First-principles data

At the HSE level, cubic SrGeO<sub>3</sub> (strontium germanate) (Pm-3m) shows a unit-cell volume (Z = 1) of 54.73 Å³.